Computed values

Within r2SCAN+rVV10, Sc4SbTe3 [Cmmm, no. 65] is found to have a formation energy per atom of -1.3 eV atom⁻¹. LiAuF2 [R-3m] was studied in hybrid DFT (HSE06), where its formation energy per atom equals -1.9 eV atom⁻¹.